Q: What does r²SCAN give for In (space group Cmce)?
A: The reflectance at 450 nm is 74 %, the reflectance at 550 nm is 77 %, the reflectance at 633 nm is 72 % and the reflectance at 650 nm is 69 %.

Q: What does r2SCAN+rVV10 give for La4Ir2Te (space group R-3m)?
A: The reflectance at 450 nm is 40 %, the reflectance at 550 nm is 30 %, the reflectance at 633 nm is 34 % and the reflectance at 650 nm is 37 %.